DFT-PBEsol run on Ca12Sn2SiGeO4 (Pmm2) finished: cell volume per atom = 21.1 Å^3/atom
DFT-r2SCAN run on MoN (Pm-3m) finished: formation energy from the elements = -0.44 eV atom⁻¹; vs experiment: MoN (phase not stated): formation enthalpy = -17 kcal/mol
r2SCAN+rVV10 run on trigonal tin sesquiselenide (P-3m1) finished: net magnetization = 0.00 μ_B/atom
DFT-r2SCAN run on Ag4InGa2 (P1) finished: formation energy from the elements = 0.03 eV atom⁻¹
r2SCAN+U run on monoclinic NiSe₃O₉ (Cc) finished: maximum local spin magnetic moment μ_spin within a sphere = 1.72 μ_B, average spin splitting within 1 eV below the valence band maximum = 0.024 eV, splitting between spin-up and spin-down bands averaged over the bottom 1 eV of empty states = 0.037 eV
AMSET (on r2SCAN's bands) run on SrC4O4 (I4/mcm), wavelength: 213, thickness: 1200, diameter: 40, bias: 3, gap: HSE06, bands: semilocal finished: μ_e in the photodiode = 2.6 cm² V⁻¹ s⁻¹, μ_p in the photodiode = 1.9 cm² V⁻¹ s⁻¹
r2SCAN with HSE06 band edges run on TiSnO4 (Cm), interstitial H (remark: further charges may be stable) finished: number of unpaired electrons (q = +1) = 0.00, number of unpaired electrons (q = 0) = 1
DFT-r2SCAN run on BaPt2ZnSn (I-4m2) finished: n(Ba 5p) per atom summed over filled states = 6.0, DOS-weighted average of E − E_F over occupied Ba 5p states = -13.33 eV, n(Pt 5d) per atom summed over filled states = 9.3, DOS-weighted average of E − E_F over occupied Pt 5d states = -3.15 eV, n(Zn 3d) per atom summed over filled states = 10, DOS-weighted average of E − E_F over occupied Zn 3d states = -7.30 eV